Computed values

GaSe5Sr2Te (Cmc21) was studied in r2SCAN+rVV10, where its free-carrier plasma frequency equals 2.03 eV, its root mean square (RMS) electron velocity on the Fermi surface equals 7.59 ×10⁵ m/s, its electrical resistivity times electron MFP equals 97.1 ×10⁻¹⁶ Ω m², its lowest Drude plasma frequency equals 0.23 eV, its largest principal plasma frequency equals 3.48 eV and its figure of merit ρλ along the optimal transport axis equals 34.2 ×10⁻¹⁶ Ω m². La2Au4Al3Si (lanthanum gold aluminum silicide) (P-4m2) was studied in r2SCAN, where its free-carrier plasma frequency equals 4.77 eV, its root mean square (RMS) electron velocity on the Fermi surface equals 5.91 ×10⁵ m/s, its electrical resistivity times electron MFP equals 13.8 ×10⁻¹⁶ Ω m², its lowest Drude plasma frequency equals 3.33 eV, its largest principal plasma frequency equals 5.35 eV and its figure of merit ρλ along the optimal transport axis equals 11.3 ×10⁻¹⁶ Ω m². Within r2SCAN, intermetallic Hf2CrIn (P4/mmm) is found to have a free-carrier plasma frequency of 3.21 eV, a root mean square (RMS) electron velocity on the Fermi surface of 3.92 ×10⁵ m/s, an electrical resistivity times electron MFP of 20.0 ×10⁻¹⁶ Ω m², a lowest Drude plasma frequency of 1.86 eV, a largest principal plasma frequency of 3.71 eV and a figure of merit ρλ along the optimal transport axis of 15.2 ×10⁻¹⁶ Ω m². Ag2Nb3Se6Te (Amm2) was studied in r2SCAN, where its free-carrier plasma frequency equals 1.77 eV, its root mean square (RMS) electron velocity on the Fermi surface equals 2.77 ×10⁵ m/s, its electrical resistivity times electron MFP equals 44.8 ×10⁻¹⁶ Ω m², its lowest Drude plasma frequency equals 1.21 eV, its largest principal plasma frequency equals 2.02 eV and its figure of merit ρλ along the optimal transport axis equals 35.2 ×10⁻¹⁶ Ω m². intermetallic VNi5Zn2 (I4/mmm) was studied in r2SCAN, where its free-carrier plasma frequency equals 2.90 eV, its root mean square (RMS) electron velocity on the Fermi surface equals 2.81 ×10⁵ m/s, its electrical resistivity times electron MFP equals 18.1 ×10⁻¹⁶ Ω m², its lowest Drude plasma frequency equals 2.69 eV, its largest principal plasma frequency equals 3.00 eV and its figure of merit ρλ along the optimal transport axis equals 16.2 ×10⁻¹⁶ Ω m². Within r2SCAN, LiBaRh2As2 (P-3m1) is found to have a free-carrier plasma frequency of 4.47 eV, a root mean square (RMS) electron velocity on the Fermi surface of 5.85 ×10⁵ m/s, an electrical resistivity times electron MFP of 14.8 ×10⁻¹⁶ Ω m², a lowest Drude plasma frequency of 3.37 eV, a largest principal plasma frequency of 4.93 eV and a figure of merit ρλ along the optimal transport axis of 12.6 ×10⁻¹⁶ Ω m². Cs3Ag2SrBr9 (P-3m1) was studied in r2SCAN+rVV10, where its free-carrier plasma frequency equals 0.98 eV, its root mean square (RMS) electron velocity on the Fermi surface equals 2.15 ×10⁵ m/s, its electrical resistivity times electron MFP equals 121 ×10⁻¹⁶ Ω m², its lowest Drude plasma frequency equals 0.65 eV, its largest principal plasma frequency equals 1.11 eV and its figure of merit ρλ along the optimal transport axis equals 99.9 ×10⁻¹⁶ Ω m². C2N3Ti8 (C2/m) was studied in r2SCAN, where its free-carrier plasma frequency equals 2.87 eV, its root mean square (RMS) electron velocity on the Fermi surface equals 2.72 ×10⁵ m/s, its electrical resistivity times electron MFP equals 17.0 ×10⁻¹⁶ Ω m², its lowest Drude plasma frequency equals 2.35 eV, its largest principal plasma frequency equals 3.32 eV and its figure of merit ρλ along the optimal transport axis equals 13.6 ×10⁻¹⁶ Ω m². Within r2SCAN, Y3PdSi3 (yttrium palladium silicide) (Imm2) is found to have a free-carrier plasma frequency of 2.76 eV, a root mean square (RMS) electron velocity on the Fermi surface of 3.20 ×10⁵ m/s, an electrical resistivity times electron MFP of 22.1 ×10⁻¹⁶ Ω m², a lowest Drude plasma frequency of 1.84 eV, a largest principal plasma frequency of 3.43 eV and a figure of merit ρλ along the optimal transport axis of 15.8 ×10⁻¹⁶ Ω m². intermetallic TiMo2Al (F-43m) was studied in r2SCAN, where its free-carrier plasma frequency equals 3.76 eV, its root mean square (RMS) electron velocity on the Fermi surface equals 3.03 ×10⁵ m/s and its electrical resistivity times electron MFP equals 11.7 ×10⁻¹⁶ Ω m². Ag14ZnAl (Amm2) was studied in r2SCAN, where its free-carrier plasma frequency equals 7.07 eV, its root mean square (RMS) electron velocity on the Fermi surface equals 10.8 ×10⁵ m/s, its electrical resistivity times electron MFP equals 11.5 ×10⁻¹⁶ Ω m², its lowest Drude plasma frequency equals 6.75 eV, its largest principal plasma frequency equals 7.35 eV and its figure of merit ρλ along the optimal transport axis equals 10.5 ×10⁻¹⁶ Ω m². Within r2SCAN, intermetallic La3Rh2PdIn3 (P-62m) is found to have a free-carrier plasma frequency of 3.25 eV, a root mean square (RMS) electron velocity on the Fermi surface of 4.21 ×10⁵ m/s, an electrical resistivity times electron MFP of 21.2 ×10⁻¹⁶ Ω m², a lowest Drude plasma frequency of 2.44 eV, a largest principal plasma frequency of 4.46 eV and a figure of merit ρλ along the optimal transport axis of 11.9 ×10⁻¹⁶ Ω m². Ti3MnB4 (Pmmm) was studied in r2SCAN, where its free-carrier plasma frequency equals 3.25 eV, its root mean square (RMS) electron velocity on the Fermi surface equals 3.93 ×10⁵ m/s, its electrical resistivity times electron MFP equals 20.3 ×10⁻¹⁶ Ω m², its lowest Drude plasma frequency equals 2.41 eV, its largest principal plasma frequency equals 3.98 eV and its figure of merit ρλ along the optimal transport axis equals 14.2 ×10⁻¹⁶ Ω m². Within r2SCAN, intermetallic LaAg3Al2 (P6/mmm) is found to have a free-carrier plasma frequency of 4.46 eV, a root mean square (RMS) electron velocity on the Fermi surface of 5.49 ×10⁵ m/s, an electrical resistivity times electron MFP of 14.4 ×10⁻¹⁶ Ω m², a lowest Drude plasma frequency of 4.01 eV, a largest principal plasma frequency of 5.25 eV and a figure of merit ρλ along the optimal transport axis of 11.2 ×10⁻¹⁶ Ω m². Within r2SCAN, intermetallic La2Au4Ga3Bi (P-4m2) is found to have a free-carrier plasma frequency of 4.26 eV, a root mean square (RMS) electron velocity on the Fermi surface of 5.78 ×10⁵ m/s, an electrical resistivity times electron MFP of 17.5 ×10⁻¹⁶ Ω m², a lowest Drude plasma frequency of 3.34 eV, a largest principal plasma frequency of 4.65 eV and a figure of merit ρλ along the optimal transport axis of 15.1 ×10⁻¹⁶ Ω m². intermetallic Ti2Pd2GaAl (P-6m2) was studied in r2SCAN, where its free-carrier plasma frequency equals 2.62 eV, its root mean square (RMS) electron velocity on the Fermi surface equals 2.85 ×10⁵ m/s, its electrical resistivity times electron MFP equals 22.6 ×10⁻¹⁶ Ω m², its lowest Drude plasma frequency equals 2.58 eV, its largest principal plasma frequency equals 2.70 eV and its figure of merit ρλ along the optimal transport axis equals 19.9 ×10⁻¹⁶ Ω m². Within r2SCAN+rVV10, HgIn6Te4 (mercury indium telluride) (P-1) is found to have a free-carrier plasma frequency of 3.62 eV, a root mean square (RMS) electron velocity on the Fermi surface of 7.17 ×10⁵ m/s, an electrical resistivity times electron MFP of 28.8 ×10⁻¹⁶ Ω m², a lowest Drude plasma frequency of 3.32 eV, a largest principal plasma frequency of 3.89 eV and a figure of merit ρλ along the optimal transport axis of 24.1 ×10⁻¹⁶ Ω m². Within r2SCAN, intermetallic V6RuRh5 (P2/m) is found to have a free-carrier plasma frequency of 3.39 eV, a root mean square (RMS) electron velocity on the Fermi surface of 3.06 ×10⁵ m/s, an electrical resistivity times electron MFP of 14.9 ×10⁻¹⁶ Ω m², a lowest Drude plasma frequency of 2.59 eV, a largest principal plasma frequency of 4.00 eV and a figure of merit ρλ along the optimal transport axis of 11.1 ×10⁻¹⁶ Ω m². LaY2S4 (Cmcm) was studied in r2SCAN, where its free-carrier plasma frequency equals 2.40 eV, its root mean square (RMS) electron velocity on the Fermi surface equals 4.86 ×10⁵ m/s, its electrical resistivity times electron MFP equals 44.9 ×10⁻¹⁶ Ω m², its lowest Drude plasma frequency equals 1.39 eV, its largest principal plasma frequency equals 3.46 eV and its figure of merit ρλ along the optimal transport axis equals 23.0 ×10⁻¹⁶ Ω m². intermetallic Hf6Ru5Rh (Immm) was studied in r2SCAN, where its free-carrier plasma frequency equals 3.96 eV, its root mean square (RMS) electron velocity on the Fermi surface equals 5.44 ×10⁵ m/s, its electrical resistivity times electron MFP equals 18.5 ×10⁻¹⁶ Ω m², its lowest Drude plasma frequency equals 3.79 eV, its largest principal plasma frequency equals 4.18 eV and its figure of merit ρλ along the optimal transport axis equals 16.3 ×10⁻¹⁶ Ω m². Within r2SCAN, intermetallic MgZr2Rh3 (P4/mmm) is found to have a free-carrier plasma frequency of 4.20 eV, a root mean square (RMS) electron velocity on the Fermi surface of 4.64 ×10⁵ m/s, an electrical resistivity times electron MFP of 14.3 ×10⁻¹⁶ Ω m², a lowest Drude plasma frequency of 2.68 eV, a largest principal plasma frequency of 4.78 eV and a figure of merit ρλ along the optimal transport axis of 11.1 ×10⁻¹⁶ Ω m². Within r2SCAN+U, BiCoO6Sb (P42nm) is found to have a free-carrier plasma frequency of 0.39 eV, a root mean square (RMS) electron velocity on the Fermi surface of 1.95 ×10⁵ m/s, a lowest Drude plasma frequency of 0.38 eV, a largest principal plasma frequency of 0.41 eV and a figure of merit ρλ along the optimal transport axis of 971 ×10⁻¹⁶ Ω m². NbNi12Ge3 (P4/mmm) was studied in r2SCAN, where its free-carrier plasma frequency equals 2.06 eV, its root mean square (RMS) electron velocity on the Fermi surface equals 2.89 ×10⁵ m/s, its electrical resistivity times electron MFP equals 34.0 ×10⁻¹⁶ Ω m², its lowest Drude plasma frequency equals 1.00 eV, its largest principal plasma frequency equals 2.42 eV and its figure of merit ρλ along the optimal transport axis equals 24.5 ×10⁻¹⁶ Ω m². intermetallic Ta4Mo3Pt (Pmmm) was studied in r2SCAN, where its free-carrier plasma frequency equals 4.65 eV, its root mean square (RMS) electron velocity on the Fermi surface equals 5.26 ×10⁵ m/s, its electrical resistivity times electron MFP equals 13.0 ×10⁻¹⁶ Ω m², its lowest Drude plasma frequency equals 4.56 eV, its largest principal plasma frequency equals 4.75 eV and its figure of merit ρλ along the optimal transport axis equals 12.6 ×10⁻¹⁶ Ω m². RbTa2Se4 (rubidium tantalum selenide) (C2/m) was studied in r2SCAN+rVV10, where its free-carrier plasma frequency equals 1.07 eV, its root mean square (RMS) electron velocity on the Fermi surface equals 2.05 ×10⁵ m/s, its electrical resistivity times electron MFP equals 104 ×10⁻¹⁶ Ω m², its lowest Drude plasma frequency equals 0.51 eV, its largest principal plasma frequency equals 1.63 eV and its figure of merit ρλ along the optimal transport axis equals 54.8 ×10⁻¹⁶ Ω m². Ni2PdPtGe2 (P4mm) was studied in r2SCAN, where its free-carrier plasma frequency equals 3.48 eV, its root mean square (RMS) electron velocity on the Fermi surface equals 6.14 ×10⁵ m/s, its electrical resistivity times electron MFP equals 26.2 ×10⁻¹⁶ Ω m², its lowest Drude plasma frequency equals 3.13 eV, its largest principal plasma frequency equals 3.64 eV and its figure of merit ρλ along the optimal transport axis equals 23.8 ×10⁻¹⁶ Ω m². Sr3Au4Ga2 (C2/m) was studied in r2SCAN, where its free-carrier plasma frequency equals 3.34 eV, its root mean square (RMS) electron velocity on the Fermi surface equals 4.49 ×10⁵ m/s, its electrical resistivity times electron MFP equals 22.6 ×10⁻¹⁶ Ω m², its lowest Drude plasma frequency equals 2.56 eV, its largest principal plasma frequency equals 4.12 eV and its figure of merit ρλ along the optimal transport axis equals 15.1 ×10⁻¹⁶ Ω m². Within r2SCAN, intermetallic La4Ni2Cu (Cc) is found to have a free-carrier plasma frequency of 1.78 eV, a root mean square (RMS) electron velocity on the Fermi surface of 1.94 ×10⁵ m/s, an electrical resistivity times electron MFP of 32.3 ×10⁻¹⁶ Ω m², a lowest Drude plasma frequency of 1.72 eV, a largest principal plasma frequency of 1.84 eV and a figure of merit ρλ along the optimal transport axis of 30.0 ×10⁻¹⁶ Ω m². intermetallic Mg2Ni (Fddd) was studied in r2SCAN, where its free-carrier plasma frequency equals 4.50 eV, its root mean square (RMS) electron velocity on the Fermi surface equals 5.55 ×10⁵ m/s, its electrical resistivity times electron MFP equals 14.4 ×10⁻¹⁶ Ω m², its lowest Drude plasma frequency equals 3.83 eV, its largest principal plasma frequency equals 5.21 eV and its figure of merit ρλ along the optimal transport axis equals 11.1 ×10⁻¹⁶ Ω m². As3CSc8Te4 (R-3m) was studied in r2SCAN, where its free-carrier plasma frequency equals 3.01 eV, its root mean square (RMS) electron velocity on the Fermi surface equals 4.14 ×10⁵ m/s, its electrical resistivity times electron MFP equals 23.3 ×10⁻¹⁶ Ω m², its lowest Drude plasma frequency equals 2.18 eV, its largest principal plasma frequency equals 3.35 eV and its figure of merit ρλ along the optimal transport axis equals 19.0 ×10⁻¹⁶ Ω m². Within r2SCAN+rVV10, Ba2PtSi (R3m) is found to have a free-carrier plasma frequency of 2.77 eV, a root mean square (RMS) electron velocity on the Fermi surface of 3.68 ×10⁵ m/s, an electrical resistivity times electron MFP of 29.7 ×10⁻¹⁶ Ω m², a lowest Drude plasma frequency of 1.68 eV, a largest principal plasma frequency of 3.18 eV and a figure of merit ρλ along the optimal transport axis of 23.5 ×10⁻¹⁶ Ω m². Within r2SCAN, intermetallic SrCaPt10 (Pmmm) is found to have a free-carrier plasma frequency of 4.78 eV, a root mean square (RMS) electron velocity on the Fermi surface of 5.59 ×10⁵ m/s, an electrical resistivity times electron MFP of 12.8 ×10⁻¹⁶ Ω m², a lowest Drude plasma frequency of 4.41 eV, a largest principal plasma frequency of 5.40 eV and a figure of merit ρλ along the optimal transport axis of 9.46 ×10⁻¹⁶ Ω m².